Simulation summary

Within r²SCAN+rVV10, La2PS in Pmmn is found to have a real relative permittivity (n² − k²) at 633 nm of 4.6 and a dielectric loss factor ε″ at 633 nm wavelength of 1.2.

CaRu2Sb2 in I4/mmm was studied in r²SCAN, where its real relative permittivity (n² − k²) at 633 nm equals 4.7 and its dielectric loss factor ε″ at 633 nm wavelength equals 17.